Calculated properties

Within r2SCAN+U, Li3MnO6Ta (C2) is found to have a volume of the conventional unit cell (Z = 2) of 215.6 Å³ and a volume per atom of 9.800 Å³. CaSb2O6 (P4/mmm) was studied in SevenNet-l3i5 (machine-learned potential), where its volume of the conventional unit cell (9 atoms) equals 122.0 Å³. Cd4SnSiO8 (P2/m) was studied in GGA-PBEsol, where its volume of the conventional unit cell equals 165.9 Å³ and its number of formula units Z equals 1. AlMgNiRu (F-43m) was studied in HISS, where its volume of the conventional unit cell (16 atoms) equals 206.7 Å³ and its volume per atom equals 12.92 Å³. Within TM, SrMg6Al2 (P4/mmm) is found to have a volume of the conventional unit cell of 212.5 Å³ and a number of atoms in the cell of 9. NbSi4Ti (F222) was studied in GGA-PBEsol, where its volume of the conventional unit cell (Z = 4) equals 338.1 Å³. Within rigid-ion Morse (force field), SnSi3O8 (C2) is found to have a volume of the conventional unit cell of 354.4 Å³ and a number of atoms in the cell of 24. Within HSE, MnMo2W (Imm2) is found to have a volume of the conventional unit cell (Z = 2) of 114.6 Å³.